Calculated properties

foordite (tin niobate), In at the Sn position / r²SCAN with HSE06 band edges / emission linewidth at 300 K for hole capture by the -1 charge state 0.50 eV
Cs₂SiAs₂ [Ibam] / r²SCAN with spin–orbit coupling / σ/τ (undoped, 900 K) 0.0017 ×10¹⁸ per Ω m s
Hf6SnC [R-3] / r2SCAN / cell volume per atom 20.1 Å³/atom
monazite-type cerium phosphate / HSE06 / theoretical E_g^dir 4.64 eV
Heusler ScNi₂Ga / r2SCAN / bulk modulus B 147 GPa
TlPuGeO₅ [P1̄] / HSE06 / theoretical E_g 1.79 eV
TaNbW2S8 [P-6m2] / HSE06+D3(BJ) / density of states within about 0.4 eV of the Fermi energy 0.299 states/eV per atom
HfZrCSb [P-6m2] / PBEsol / C33 253.5 GPa / C44 115.7 GPa / isotropic Poisson ratio (VRH) 0.306 / speed of sound (longitudinal, polycrystalline) 4.951 km s⁻¹ / isotropic aggregate V_S 2.617 km s⁻¹ / elastic Debye temperature θ_D 337.3 K
SrYMgFeO₆ [Pc] / r²SCAN+U / net magnetization 0.00 μB/atom
DyRuSi₃ [I4mm] / HSE12s / theoretical E_g 0.00 eV
KAlGeO₄ [P6₃] / r2SCAN / cell volume per atom 15.3 Å³/atom
SrCaLa₂Te₄ [P2/m] / HSE06 / theoretical SOC-corrected band gap 0.00 eV
Sr₂MgCdSn₄O₁₂ [R3] / HSE06 / theoretical E_g 3.92 eV
Cu2S3 [Fdd2] / r2SCAN / cell volume per atom 17.9 Å³/atom
Cs₂Te₂ [Pbam], As at the Te position, in the growth environment that most promotes this defect / r²SCAN+rVV10 with HSE06 band edges / defect formation energy at the valence band maximum (q = +1) 0.74 eV / defect formation energy at the valence band maximum (q = 0) 0.84 eV / defect formation energy at the valence band maximum (q = -1) 1.77 eV
Ti₄MoGa₃ [I4/mmm] / r2SCAN / interband ε_2 at 0.5 eV 34 / interband ε_2 at 0.75 eV 35 / interband ε_2 at 1 eV 25 / interband ε_2 at 1.25 eV 22 / interband ε_2 at 1.5 eV 28 / interband ε_2 at 2 eV 28